At the r²SCAN+rVV10 level, C12H8N6O2S2 (P-1) shows a minimum H–N interatomic distance of 1.01 Å, a minimum C–H interatomic distance of 1.08 Å, a minimum O–N interatomic distance of 1.23 Å, a minimum C–N interatomic distance of 1.34 Å and a minimum N–S interatomic distance of 1.61 Å.